Simulation summary

CrPdPt6 (space group P4/mmm, #123); r2SCAN; bulk modulus K: 243 GPa
AlAu8 (space group I4/mmm, #139), (101) slab, slab thickness = 7.2 Å; HSE06; density of states N(E) averaged over approximately EF ± 0.2 eV: 0.305 states/eV per atom